First-principles data

Compound	Space group	Method	Total spin moment [μB/formula unit]
Ta3Ge	I-4	DFT (LDA)	0.00